Simulation summary

optB88-vdW run on V-Cr-Ru compound V₅CrRu₄ in P4/mmm finished: conventional cell volume = 133.6 Å³, number of formula units Z = 1
PBE run on CaGeB3 in P2/m finished: unit cell volume = 271.0 Å³, number of formula units Z = 4
r²SCAN run on MoPdGe2Si2 in R-3m finished: cell volume (hexagonal axes) = 301.4 Å³, number of atoms in the cell = 18, volume per atom = 16.75 Å³
MACE-MPA-0 (machine-learned potential) run on zinc scandium oxide Zn₂Sc₆O in Fm-3m finished: cell volume (36 atoms) = 678.5 Å³
GFN1-xTB (tight binding) run on B₄N₃P in Cm finished: cell volume (16 atoms) = 117.9 Å³, volume per atom = 7.366 Å³
SevenNet-l3i5 (machine-learned potential) run on t-hafnia finished: conventional cell volume = 67.51 Å³, number of formula units Z = 2
r²SCAN run on Cs2HgSiF6 in Fm-3m finished: unit cell volume = 816.4 Å³, number of atoms in the cell = 40, volume per atom = 20.41 Å³
MACE-MPA-0 (machine-learned potential) run on titanium indium silicide Ti₆InSi in P-6m2 finished: unit cell volume (Z = 1) = 134.2 Å³, volume per atom = 16.78 Å³
r2SCAN+rVV10 run on zinc manganese telluride ZnMn₃Te₄ in P4/nmm finished: conventional cell volume (Z = 2) = 454.4 Å³, volume per atom = 28.40 Å³
PBEsol run on cubic perovskite BaNbO₃ finished: volume of the conventional unit cell = 67.80 Å³, number of atoms in the cell = 5
r²SCAN run on Ca-Mg-Zn compound CaMg₉Zn₃ in C2/m finished: volume of the conventional unit cell (26 atoms) = 550.9 Å³
r2SCAN+U+rVV10 run on BiNi₂TaRe₂O₁₄ in P3 finished: unit cell volume (Z = 1) = 272.4 Å³
PET-OMAD-S (machine-learned potential) run on Cr-Ru compound Cr₄Ru in I4/m finished: unit cell volume = 116.5 Å³, number of formula units Z = 2, volume per atom = 11.65 Å³
PBEsol run on barium tantalum sulfide BaTaS₃ in P6₃/mmc finished: unit cell volume (10 atoms) = 225.8 Å³, volume per atom = 22.58 Å³
PBEsol run on Pt-Sn compound PtSn₂ in I4/mcm finished: cell volume V (Z = 4) = 249.1 Å³
PBEsol run on B-niobium(V) oxide finished: unit cell volume = 336.1 Å³, number of atoms in the cell = 28